Formula; Space group; Case; measured; Method; Result
CuCdGaS3 (copper cadmium gallium sulfide); Cm; -; -; r²SCAN, harmonic; "r2SCAN first phonon gap ω_top/ω_bottom (no gap = 1) 1.35; vibrational zero-point energy at the r²SCAN level 37.0 meV atom⁻¹; phonon entropy at 298 K calculated with r2SCAN 193.8 J/(mol K)"
B2C14Ca; Fmm2; -; -; r²SCAN, harmonic; "r2SCAN first phonon gap ω_top/ω_bottom (no gap = 1) 1; vibrational zero-point energy at the r²SCAN level 157.1 meV atom⁻¹; phonon entropy at 298 K calculated with r2SCAN 133 J/(mol K)"
CrSn7O16 (chromium tin oxide); R-3; -; -; harmonic phonons (r²SCAN, with PBEsol+U's Born charges); "r2SCAN first phonon gap ω_top/ω_bottom (no gap = 1) 1; vibrational zero-point energy at the r²SCAN level 71.1 meV atom⁻¹; phonon entropy at 298 K calculated with r2SCAN 420 J/(mol K); isochoric heat capacity at 298 K from r2SCAN harmonic lattice dynamics 444 J/(mol K)"
AsCa2I; R-3m; element: Ca; -; r²SCAN, harmonic; "r2SCAN first phonon gap ω_top/ω_bottom (no gap = 1) 1.07; vibrational zero-point energy at the r²SCAN level 24.7 meV atom⁻¹; phonon entropy at 298 K calculated with r2SCAN 158.4 J/(mol K); mean vibration frequency of calcium atoms with the r²SCAN meta-GGA 163 cm-1; r²SCAN average force constant of calcium 68 N/m; one-dimensional root-mean-square displacement of calcium at 0 K from r2SCAN 0.0545 Å"
CaLiO6SbSi; P4_2/n; -; -; r²SCAN, harmonic; "r2SCAN first phonon gap ω_top/ω_bottom (no gap = 1) 1.03; vibrational zero-point energy at the r²SCAN level 77.2 meV atom⁻¹; phonon entropy at 298 K calculated with r2SCAN 147 J/(mol K); harmonic vibrational heat capacity per unit volume at 298 K calculated with r2SCAN 3.03 MJ/(m³·K)"
spinel CdCr2O4; Fd-3m; -; -; harmonic phonons (r²SCAN, with PBEsol+U's Born charges); "r2SCAN first phonon gap ω_top/ω_bottom (no gap = 1) 1.06; vibrational zero-point energy at the r²SCAN level 71.0 meV atom⁻¹; phonon entropy at 298 K calculated with r2SCAN 119.7 J/(mol K); isochoric heat capacity at 298 K from r2SCAN harmonic lattice dynamics 129.5 J/(mol K)"
Al2CaLi2MgN4; Pc; -; -; r²SCAN, harmonic; "r2SCAN first phonon gap ω_top/ω_bottom (no gap = 1) 1; vibrational zero-point energy at the r²SCAN level 78.5 meV atom⁻¹; phonon entropy at 298 K calculated with r2SCAN 145 J/(mol K)"
MoO3 (molybdenum oxide); I23; -; MoO3 (Pnma): standard entropy 77.82 J/(mol K) (298 K); r²SCAN, harmonic; "r2SCAN first phonon gap ω_top/ω_bottom (no gap = 1) 1.07; vibrational zero-point energy at the r²SCAN level 76.2 meV atom⁻¹; phonon entropy at 298 K calculated with r2SCAN 72.8 J/(mol K)"
SrGa2S4 (strontium gallium sulfide); Cccm; -; -; r²SCAN+rVV10, harmonic; "r2SCAN first phonon gap ω_top/ω_bottom (no gap = 1) 1.2; vibrational zero-point energy at the r²SCAN level 39.3 meV atom⁻¹; phonon entropy at 298 K calculated with r2SCAN 209.3 J/(mol K)"
L12 GeNi3; -; element: Ni; -; r²SCAN, harmonic; "r2SCAN first phonon gap ω_top/ω_bottom (no gap = 1) 1; vibrational zero-point energy at the r²SCAN level 36.1 meV atom⁻¹; phonon entropy at 298 K calculated with r2SCAN 115.6 J/(mol K); mean vibration frequency of nickel atoms with the r²SCAN meta-GGA 201 cm-1; r²SCAN average force constant of nickel 153 N/m; one-dimensional root-mean-square displacement of nickel at 0 K from r2SCAN 0.0403 Å"
Al2BiSb (aluminum bismuth antimonide); P-4m2; -; -; r²SCAN+rVV10, harmonic; "r2SCAN first phonon gap ω_top/ω_bottom (no gap = 1) 1.96; vibrational zero-point energy at the r²SCAN level 34.5 meV atom⁻¹; phonon entropy at 298 K calculated with r2SCAN 140.4 J/(mol K)"
intermetallic Ba3PtZn2; Pnma; -; -; r²SCAN, harmonic; "r2SCAN first phonon gap ω_top/ω_bottom (no gap = 1) 1.07; vibrational zero-point energy at the r²SCAN level 14.1 meV atom⁻¹; phonon entropy at 298 K calculated with r2SCAN 316.8 J/(mol K)"
MgHgO2; R-3m; -; -; r²SCAN, harmonic; "r2SCAN first phonon gap ω_top/ω_bottom (no gap = 1) 1.27; vibrational zero-point energy at the r²SCAN level 59.6 meV atom⁻¹; phonon entropy at 298 K calculated with r2SCAN 92.0 J/(mol K)"
La2B4O9; P-1; -; -; r²SCAN, harmonic; "r2SCAN first phonon gap ω_top/ω_bottom (no gap = 1) 1.03; vibrational zero-point energy at the r²SCAN level 105.1 meV atom⁻¹; phonon entropy at 298 K calculated with r2SCAN 198 J/(mol K)"
GeSiY; Cmcm; element: Ge; -; r²SCAN, harmonic; "r2SCAN first phonon gap ω_top/ω_bottom (no gap = 1) 1.25; vibrational zero-point energy at the r²SCAN level 33.3 meV atom⁻¹; phonon entropy at 298 K calculated with r2SCAN 97.5 J/(mol K); mean vibration frequency of germanium atoms with the r²SCAN meta-GGA 115 cm-1; r²SCAN average force constant of germanium 60 N/m; one-dimensional root-mean-square displacement of germanium at 0 K from r2SCAN 0.0464 Å"
LuHf2ZrN5 (lutetium hafnium zirconium nitride); Cmcm; -; -; r²SCAN, harmonic; "r2SCAN first phonon gap ω_top/ω_bottom (no gap = 1) 1; vibrational zero-point energy at the r²SCAN level 65.1 meV atom⁻¹; phonon entropy at 298 K calculated with r2SCAN 185.4 J/(mol K)"
O5SiZn3; P2_1; -; -; r²SCAN, harmonic; "r2SCAN first phonon gap ω_top/ω_bottom (no gap = 1) 1.12; vibrational zero-point energy at the r²SCAN level 74.7 meV atom⁻¹; phonon entropy at 298 K calculated with r2SCAN 171.9 J/(mol K)"
BiCuTe2 (bismuth copper telluride); P3m1; -; BiCuTe2 (phase not stated): standard entropy 200 J/(mol K) (298 K, EMF); r²SCAN+rVV10, harmonic; "r2SCAN first phonon gap ω_top/ω_bottom (no gap = 1) 1; vibrational zero-point energy at the r²SCAN level 17.8 meV atom⁻¹; phonon entropy at 298 K calculated with r2SCAN 190.0 J/(mol K)"
Li16Ba3Te11 (lithium barium telluride); R-3m; -; -; r²SCAN+rVV10, harmonic; "r2SCAN first phonon gap ω_top/ω_bottom (no gap = 1) 1.53; vibrational zero-point energy at the r²SCAN level 34.6 meV atom⁻¹; phonon entropy at 298 K calculated with r2SCAN 1011 J/(mol K)"
SbSe; Cmce; -; -; r²SCAN+D4, harmonic; "r2SCAN first phonon gap ω_top/ω_bottom (no gap = 1) 1.17; vibrational zero-point energy at the r²SCAN level 21.4 meV atom⁻¹; phonon entropy at 298 K calculated with r2SCAN 88.0 J/(mol K)"
NaGaSnS4 (sodium gallium tin sulfide); I-4; -; -; r²SCAN, harmonic; "r2SCAN first phonon gap ω_top/ω_bottom (no gap = 1) 1.27; vibrational zero-point energy at the r²SCAN level 37.4 meV atom⁻¹; phonon entropy at 298 K calculated with r2SCAN 230.3 J/(mol K)"
BBe7NO7; P3m1; -; -; r²SCAN, harmonic; "r2SCAN first phonon gap ω_top/ω_bottom (no gap = 1) 1; vibrational zero-point energy at the r²SCAN level 121.9 meV atom⁻¹; phonon entropy at 298 K calculated with r2SCAN 101 J/(mol K)"
C54 Si2Ti; Fddd; -; standard entropy 61.1 J/(mol K) (298.15 K); r²SCAN, harmonic; "r2SCAN first phonon gap ω_top/ω_bottom (no gap = 1) 1; vibrational zero-point energy at the r²SCAN level 52.3 meV atom⁻¹; phonon entropy at 298 K calculated with r2SCAN 61.2 J/(mol K)"
Cs2RbH3; P-3m1; element: H; -; r²SCAN, harmonic; "r2SCAN first phonon gap ω_top/ω_bottom (no gap = 1) 3.27; vibrational zero-point energy at the r²SCAN level 51.9 meV atom⁻¹; phonon entropy at 298 K calculated with r2SCAN 205.2 J/(mol K); hydrogen phonon band centre ω_av from r2SCAN 500 cm-1; r²SCAN average force constant of hydrogen 15 N/m; one-dimensional root-mean-square displacement of hydrogen at 0 K from r2SCAN 0.1883 Å"
intermetallic Hf2Fe7; C2/m; -; -; r²SCAN, harmonic; "r2SCAN first phonon gap ω_top/ω_bottom (no gap = 1) 1; vibrational zero-point energy at the r²SCAN level 35.9 meV atom⁻¹; phonon entropy at 298 K calculated with r2SCAN 267.3 J/(mol K)"
CuScTe2Ti3Zr2; Amm2; element: Te; -; r²SCAN+rVV10, harmonic; "r2SCAN first phonon gap ω_top/ω_bottom (no gap = 1) 1; vibrational zero-point energy at the r²SCAN level 33.2 meV atom⁻¹; phonon entropy at 298 K calculated with r2SCAN 279.9 J/(mol K); mean vibration frequency of tellurium atoms with the r²SCAN meta-GGA 144 cm-1; r²SCAN average force constant of tellurium 176 N/m; one-dimensional root-mean-square displacement of tellurium at 0 K from r2SCAN 0.0325 Å"
LaMnO6Sb; Pna2_1; -; -; harmonic phonons (r²SCAN, with PBEsol+U's Born charges); "r2SCAN first phonon gap ω_top/ω_bottom (no gap = 1) 1; vibrational zero-point energy at the r²SCAN level 69.9 meV atom⁻¹; phonon entropy at 298 K calculated with r2SCAN 158.4 J/(mol K); isochoric heat capacity at 298 K from r2SCAN harmonic lattice dynamics 168.3 J/(mol K); harmonic vibrational heat capacity per unit volume at 298 K calculated with r2SCAN 2.557 MJ/(m³·K)"
Ba3AlN3 (barium aluminum nitride); P6_3/m; -; -; r²SCAN, harmonic; "r2SCAN first phonon gap ω_top/ω_bottom (no gap = 1) 1.15; vibrational zero-point energy at the r²SCAN level 47.0 meV atom⁻¹; phonon entropy at 298 K calculated with r2SCAN 215.6 J/(mol K)"
PbTiO3 (lead titanium oxide); P2/c; -; PbTiO3 (macedonite, P4mm): standard entropy 111.9 J/(mol K) (298.15 K); r²SCAN, harmonic; "r2SCAN first phonon gap ω_top/ω_bottom (no gap = 1) 1.32; vibrational zero-point energy at the r²SCAN level 59.0 meV atom⁻¹; phonon entropy at 298 K calculated with r2SCAN 132.5 J/(mol K)"
TbNbO4 (terbium niobium oxide); C2/c; -; -; r²SCAN, harmonic; "r2SCAN first phonon gap ω_top/ω_bottom (no gap = 1) 1.08; vibrational zero-point energy at the r²SCAN level 67.3 meV atom⁻¹; phonon entropy at 298 K calculated with r2SCAN 118.8 J/(mol K)"
ferroelectric orthorhombic O2Zr; -; -; O2Zr (phase not stated): standard entropy 12 cal/(mol K) (298 K); r²SCAN, harmonic; "r2SCAN first phonon gap ω_top/ω_bottom (no gap = 1) 1; vibrational zero-point energy at the r²SCAN level 69.3 meV atom⁻¹; phonon entropy at 298 K calculated with r2SCAN 51.3 J/(mol K)"
Li4Ca3O5 (lithium calcium oxide); R-3m; -; -; r²SCAN, harmonic; "r2SCAN first phonon gap ω_top/ω_bottom (no gap = 1) 1; vibrational zero-point energy at the r²SCAN level 66.7 meV atom⁻¹; phonon entropy at 298 K calculated with r2SCAN 196 J/(mol K); harmonic vibrational heat capacity per unit volume at 298 K calculated with r2SCAN 2.92 MJ/(m³·K)"